DFT results

DFT-r2SCAN gives Ba$_3$CaSi$_2$O$_8$ in #164 a volume of 15.3 Å³ per atom.